Within r²SCAN, Zn2B3O6 [I-43m] is found to have a magnetic moment per formula unit of 0.00 μB.
Within r²SCAN, half-Heusler BiNiMg [No. 216] is found to have a magnetic moment per formula unit of 0.00 μB.
HfGeO4 (hafnium germanate) [No. 141] was studied in GGA-PBE, where its magnetic moment per formula unit equals 0.00 μB.
Within r²SCAN, Ba3SnRuO7 [Cmcm] is found to have a magnetic moment per formula unit of 0.00 μB.
Within r²SCAN, SnCo16Si15 [No. 225] is found to have a magnetic moment per formula unit of 14.31 μB.
half-Heusler niobium iron antimonide was studied in RPBE, where its magnetic moment per formula unit equals 0.00 μB.
Within N12, MoMn2N [No. 187] is found to have a magnetic moment per formula unit of 0.50 μB.
Hf2Fe2In [P4/mbm] was studied in AM05, where its magnetic moment per formula unit equals 2.59 μB.
Within r2SCAN+U+rVV10, Mn3CuO8 [No. 166] is found to have a magnetic moment per formula unit of 8.00 μB.
Within r²SCAN, MoZr2CuN4 [No. 2] is found to have a magnetic moment per formula unit of 0.00 μB.
Within GGA-PBE, NbBaLiSe4 [No. 82] is found to have a magnetic moment per formula unit of 0.00 μB.
γ-TeO2 [P212121] was studied in HSE06, where its magnetic moment per formula unit equals 0.00 μB.
Rb2FrGeF7 [No. 127] was studied in r²SCAN, where its magnetic moment per formula unit equals 0.00 μB.
Within r²SCAN, NpNF [No. 59] is found to have a magnetic moment per formula unit of 3.0 μB.
Within r²SCAN, FeWB [No. 62] is found to have a magnetic moment per formula unit of 0.00 μB.
Within r²SCAN, HgCuRa2 [No. 160] is found to have a magnetic moment per formula unit of 0.00 μB.
Within r2SCAN+U, V6Mg7CaO14 [No. 148] is found to have a magnetic moment per formula unit of 0.00 μB.
Within r²SCAN, In2NiBa [No. 63] is found to have a magnetic moment per formula unit of 0.00 μB.
Ti29N31 [P-1] was studied in r²SCAN, where its magnetic moment per formula unit equals 0.00 μB.
Within WC, SnPtMn2 [No. 216] (remark: not the ground state) is found to have a magnetic moment per formula unit of 7.56 μB.
B2 TiAu [Pm-3m] was studied in r²SCAN (remark: doubtful; another spin order may be lower), where its magnetic moment per formula unit equals 1.11 μB.
Sr4Cs2Te5 [No. 164] was studied in r2SCAN+rVV10, where its magnetic moment per formula unit equals 0.00 μB.
Within r2SCAN+U, Ni2FeO4 [Fd-3m] is found to have a magnetic moment per formula unit of 2.00 μB.
Within r²SCAN, Ti2CoMn3O8 [No. 24] (remark: another spin order may be lower) is found to have a magnetic moment per formula unit of 2.00 μB.